compound & space group & method & result \\
\hline
trigonal HgCdZnF$_{6}$ & P$\bar{3}$1c & DFT (r2SCAN) & EFG V$_{zz}$ (Cd) 3.29 ×10²¹ V/m²; η of the EFG at Cd 0.00; EFG V$_{zz}$ (Zn) 1.09 ×10²¹ V/m²; η of the EFG at Zn 0.00; Zn quadrupolar coupling magnitude 3.22 MHz; highest pure quadrupole resonance frequency of zinc 0.965 MHz \\
monoclinic TlHgInI$_{2}$ & P2$_{1}$/m & r²SCAN+rVV10 & EFG V$_{zz}$ (In) 3.03 ×10²¹ V/m²; η of the EFG at In 0.67; In quadrupolar coupling magnitude 56.6 MHz; highest pure quadrupole resonance frequency of indium 9.09 MHz \\
monoclinic Tl$_{2}$SnS$_{3}$ & C2/m & r²SCAN+rVV10 & EFG V$_{zz}$ (Sn) -7.47 ×10²¹ V/m²; η of the EFG at Sn 0.95 \\
monoclinic Sc$_{3}$AsOS & P2$_{1}$/m & DFT (r2SCAN) & EFG V$_{zz}$ (As) 5.68 ×10²¹ V/m²; η of the EFG at As 0.30; As quadrupolar coupling magnitude 42.7 MHz; highest pure quadrupole resonance frequency of arsenic 21.7 MHz; EFG V$_{zz}$ (O) 0.52 ×10²¹ V/m²; η of the EFG at O 0.28 \\
monoclinic Sr$_{4}$CaAg & C2/c & DFT (r2SCAN) & EFG V$_{zz}$ (Ca) 0.49 ×10²¹ V/m²; η of the EFG at Ca 0.83; Ca quadrupolar coupling magnitude 0.481 MHz; highest pure quadrupole resonance frequency of calcium 0.095 MHz; EFG V$_{zz}$ (Ag) 3.65 ×10²¹ V/m²; η of the EFG at Ag 0.83 \\
monoclinic CsAgPSe$_{3}$ & P2$_{1}$/c & r²SCAN+rVV10 & EFG V$_{zz}$ (Cs) 5.98 ×10²¹ V/m²; η of the EFG at Cs 0.86; Cs quadrupolar coupling magnitude 0.496 MHz; highest pure quadrupole resonance frequency of cesium 0.098 MHz; EFG V$_{zz}$ (Ag) 17.1 ×10²¹ V/m²; η of the EFG at Ag 0.26 \\
tetragonal Pd$_{2}$SeBr$_{2}$ & I4$_{1}$/amd & r²SCAN+rVV10 & EFG V$_{zz}$ (Se) 7.95 ×10²¹ V/m²; η of the EFG at Se 0.00; EFG V$_{zz}$ (Br) -36.6 ×10²¹ V/m²; η of the EFG at Br 0.04; Br quadrupolar coupling magnitude 273 MHz; highest pure quadrupole resonance frequency of bromine 137 MHz \\
monoclinic Zr$_{4}$RhPd$_{3}$ & Pm & DFT (r2SCAN) & EFG V$_{zz}$ (Rh) 6.88 ×10²¹ V/m²; η of the EFG at Rh 0.26 \\
hexagonal ZrFe$_{4}$B & P6/mmm & DFT (r2SCAN) & EFG V$_{zz}$ (B) -0.83 ×10²¹ V/m²; η of the EFG at B 0.00; B quadrupolar coupling magnitude 0.814 MHz; highest pure quadrupole resonance frequency of boron 0.407 MHz \\
tetragonal La$_{2}$Pt$_{3}$ZnSi$_{4}$ & P$\bar{4}$m2 & DFT (r2SCAN) & EFG V$_{zz}$ (La) 4.94 ×10²¹ V/m²; η of the EFG at La 0.72; La quadrupolar coupling magnitude 24.6 MHz; highest pure quadrupole resonance frequency of lanthanum 4.98 MHz; EFG V$_{zz}$ (Zn) -3.88 ×10²¹ V/m²; η of the EFG at Zn 0.00 \\
tetragonal CaSn$_{2}$Sb & P4/mmm & r²SCAN+rVV10 & EFG V$_{zz}$ (Ca) 1.04 ×10²¹ V/m²; η of the EFG at Ca 0.00; Ca quadrupolar coupling magnitude 1.03 MHz; highest pure quadrupole resonance frequency of calcium 0.220 MHz; EFG V$_{zz}$ (Sn) -11.3 ×10²¹ V/m²; η of the EFG at Sn 0.87 \\
Y2Cu2Al & Immm & DFT (r2SCAN) & EFG V$_{zz}$ (Y) 1.86 ×10²¹ V/m²; η of the EFG at Y 0.61; EFG V$_{zz}$ (Cu) 4.30 ×10²¹ V/m²; η of the EFG at Cu 0.27; Cu quadrupolar coupling magnitude 22.9 MHz; highest pure quadrupole resonance frequency of copper 11.6 MHz \\